Crystal & Space group & Functional & Nonlinear optical Miller delta δ$_{M}$ [pm/V] \\
\hline
monoclinic GaAl$_{2}$N$_{3}$ & Cc & r²SCAN & 0.027 \\